According to r²SCAN+U, ScVO3 (R-3) has a hydrostatic pressure coefficient of the energy gap of -10.2 meV/GPa, a calculated hydrostatic deformation potential of the gap (dE_g/dlnV) of 2.07 eV, a calculated dE_g^dir/d ln V of 1.84 eV, a fractional change in magnetic moment per fractional change in volume of 0.11 and a B of 202 GPa.
According to HSE06 + spin-orbit coupling, GaGePSr₂ (P2₁/m) has an intrinsic carrier concentration at 300 K of 9.2e+15 per cm³, an intrinsic carrier concentration at 600 K of 1.2e+18 per cm³ and an intrinsic carrier concentration at 900 K of 8.5e+18 per cm³.
At the HSE06 hybrid DFT level, As₂CsMg₄Sb (P4/mmm) (ε_biax = -1% in the (100) plane) shows a calculated bandgap energy of 1.55 eV.
According to PET-OMAD-S (machine-learned potential), Ag₂IrSc₄Zn (R3̄m) has a formation energy per atom of -0.53 eV/atom.
At the r²SCAN+rVV10 level, AuK₂NbSe₄ (Fddd) shows a distance to the convex hull of 10 meV/atom, a cohesive energy of 3.91 eV/atom, a density of 4.85 g/cc and a formation energy E_f calculated with spin–orbit coupling (SOC) of -1.008 eV/atom.
At the r²SCAN+rVV10 level, K2AuTlO (P21/m) shows a hole effective mass m_h* at 4° to the [101] axis of 0.39 m0, a hole effective mass m_h* at 2° to the [101̄] axis of 1.6 m0 and a m_h* along b of 2.2 m0.
According to r2SCAN meta-GGA, Co₅NiTe₈ (F4̄3m) has a net spin magnetic moment including spin–orbit interaction of 1.35 μB per formula unit.
At the r2SCAN meta-GGA level, B₂Bi₄O₉ (P2₁/c) shows a static ε_r of 47.7.
According to r2SCAN meta-GGA, I₂LiO₄Sb₃ (Amm2) has an average Bader volume per Li atom of 4.0 Å3, an average Bader volume per Sb atom of 18.1 Å3, an average Bader volume per O atom of 14.0 Å3 and an average Bader volume per I atom of 40.3 Å3.
According to r2SCAN meta-GGA, a (011̄2)-oriented AuN₂Nb surface (R3̄m) has an E_surf of 0.62 J m-2.
According to r2SCAN meta-GGA, Ir₉MgZr₂ (P4/mmm) has a mean atoms-in-molecules (AIM) charge on Mg of 1.65 e, a mean atoms-in-molecules (AIM) charge on Zr of 1.86 e and a mean atoms-in-molecules (AIM) charge on Ir of -0.60 e.
At the r2SCAN meta-GGA level, Pt3AuCd4 (P4/mmm) shows an atomic volume of 17.6 Å³/atom.